Calculated properties

NiFeV₆ (Pm3̄, #200) by r2SCAN meta-GGA -> maximum sphere-projected spin moment 1.48 μB